{"compound": "HfIrPdAl", "space_group": "F-43m", "method": "DFT-r2SCAN", "λ at the reflectance dip [nm]": 490, "R at the reflectance dip [%]": 32}
{"compound": "Hf8Bi", "space_group": "I4/mmm", "method": "DFT-r2SCAN", "λ at the reflectance dip [nm]": 400, "R at the reflectance dip [%]": 46}
{"compound": "tetragonal ZnAl₂", "space_group": "I4/mmm", "method": "DFT-r2SCAN", "λ at the reflectance dip [nm]": 670, "R at the reflectance dip [%]": 72}
{"compound": "Sr3CaMg2", "space_group": "P4/mmm", "method": "DFT-r2SCAN", "λ at the reflectance dip [nm]": 570, "R at the reflectance dip [%]": 47}
{"compound": "monoclinic Ba₃PtAg₂", "space_group": "P2/m", "method": "DFT-r2SCAN", "λ at the reflectance dip [nm]": 440, "R at the reflectance dip [%]": 30}
{"compound": "YAuGa", "space_group": "P-6m2", "method": "DFT-r2SCAN", "λ at the reflectance dip [nm]": 400, "R at the reflectance dip [%]": 36}
{"compound": "hexagonal Ba₄SrAl₅Ge", "space_group": "P-6m2", "method": "DFT-r2SCAN", "λ at the reflectance dip [nm]": 460, "R at the reflectance dip [%]": 47}
{"compound": "Y3Ru3Ge2Si", "space_group": "P-62m", "method": "DFT-r2SCAN", "λ at the reflectance dip [nm]": 420, "R at the reflectance dip [%]": 40}
{"compound": "tetragonal MgTi₂Mo", "space_group": "P4/mmm", "method": "DFT-r2SCAN", "λ at the reflectance dip [nm]": 470, "R at the reflectance dip [%]": 49}
{"compound": "orthorhombic Y₅ZrIr₆", "space_group": "Immm", "method": "DFT-r2SCAN", "λ at the reflectance dip [nm]": 430, "R at the reflectance dip [%]": 34}
{"compound": "cubic ScRhIrZn", "space_group": "F-43m", "method": "DFT-r2SCAN", "λ at the reflectance dip [nm]": 430, "R at the reflectance dip [%]": 37}
{"compound": "ThAu2Hg", "space_group": "Fm-3m", "method": "DFT-r2SCAN", "λ at the reflectance dip [nm]": 490, "R at the reflectance dip [%]": 35}
{"compound": "Cr4AuGaC2", "space_group": "P-6m2", "method": "DFT-r2SCAN", "λ at the reflectance dip [nm]": 420, "R at the reflectance dip [%]": 43}
{"compound": "tetragonal Zr₄MoZn₃", "space_group": "P4/mmm", "method": "DFT-r2SCAN", "λ at the reflectance dip [nm]": 690, "R at the reflectance dip [%]": 50}
{"compound": "Zr12InSn3", "space_group": "P4/mmm", "method": "DFT-r2SCAN", "λ at the reflectance dip [nm]": 560, "R at the reflectance dip [%]": 50}
{"compound": "tetragonal YIr₃P", "space_group": "I4mm", "method": "DFT-r2SCAN", "λ at the reflectance dip [nm]": 510, "R at the reflectance dip [%]": 50}